Q: What does DFT (PBEsol) give for Ce₆LuGa (Fm3̄m)?
A: The magnetic moment per atom is 0.00 Bohr magnetons per atom.

Task: estimate the r2SCAN+rVV10 result for Y₂C₂Se (C2/m).
Answer: magnetic moment per atom 0.00 Bohr magnetons per atom